compound  space group  functional  formation energy [eV per atom]
orthorhombic MnWSi2  #38  PET-OMat-S (machine-learned potential)  -0.08
tetragonal BaCo2P2  #139  DFT-PBEsol  -0.92
orthorhombic Ba2La7In3N3  #65  DFT-PBE  -0.77
tetragonal KInI2  #123  DFT-r2SCAN  -1.11